DFT results

| Formula | Symmetry | Case | Functional | Result |
|---|---|---|---|---|
| AsP | P3m1, #156 | freestanding sheet, 4L | r2SCAN+D3(BJ) | cleavage energy E<sub>cl</sub> 0.36 J/m² |
| RbYbCl3 | P63/mmc | - | r2SCAN+rVV10 | electron mass m* in the basal (ab) plane 0.80 m_e; electron effective mass along the c axis 0.30 m_e |
| potassium ferrate | Pnma, #62 | - | r2SCAN+U | Weiss temperature -2.7 K |
| ZrPt<sub>6</sub>Cu | P4/mmm, #123 | - | r²SCAN | DOS(E<sub>F</sub>) (with SOC) 0.86 per eV per atom; cohesive energy per atom with spin-orbit coupling (SOC) 5.66 eV/atom |